GGA-PBEsol gives the sodium lithium molybdenum fluoride NaLi2MoF6 (space group #148) ([0001] axis strained by +3%, remaining dimensions unchanged) a magnetic moment of 0.30 μB per atom.

r2SCAN+rVV10 predicts that the thallium bismuth neptunium sulfide Tl2BiNpS4 (space group #10) has a magnetic moment of 0.00 μB per atom.

r²SCAN gives intermetallic Tb2Fe3Al (space group #194) (remark: 4f moments left out) a magnetic moment of 0.00 μB per atom.

r2SCAN+U gives Cs2Mn(SO4)2·6H2O (space group #14) a magnetic moment of 0.16 μB per atom.

HSE gives Ba4NiAgO8 (space group Cmmm) a magnetic moment of 0.02 μB per atom.

r2SCAN+U gives the lithium cobalt oxide LiCo2O4 (space group #15) a magnetic moment of 0.00 μB per atom.

SCAN+rVV10 gives Cu3Au-type Mn3Ge (+1.2% [001] uniaxial strain) a magnetic moment of 1.76 μB per atom. Measurements on unstrained Mn3Ge (D0_22, I4/mmm) find a saturation moment per atom of 0.23 μB (298 K, composition Mn3.4Ge).

r2SCAN+rVV10 predicts that the sodium yttrium protactinium selenide Na4Y3PaSe8 (space group #166) has a magnetic moment of 0.00 μB per atom.

r²SCAN gives intermetallic LiLa2Lu5Pd4 (space group #123) a magnetic moment of 0.00 μB per atom.

r2SCAN+rVV10 gives Li2IrSn (space group F-43m) a magnetic moment of 0.00 μB per atom.

r²SCAN predicts that the barium scandium oxide Ba2Sc2O5 (space group #123) has a magnetic moment of 0.00 μB per atom.

LDA (VWN) gives the strontium copper cobalt fluoride SrCuCo2F8 (space group #65) a magnetic moment of 0.52 μB per atom.

r²SCAN predicts that the europium fluoride Eu3F7 (space group #176) (remark: the magnetic order is undecided) has a magnetic moment of 2.00 μB per atom.

r2SCAN+U predicts that Cs2UOBr5 (space group #107) has a magnetic moment of 0.00 μB per atom.

r²SCAN gives intermetallic HfMnAl (space group #74) a magnetic moment of 0.00 μB per atom.

r2SCAN+U+rVV10 predicts that Cu2CoSbO5 (space group #15) (remark: the magnetic order is undecided) has a magnetic moment of 0.00 μB per atom.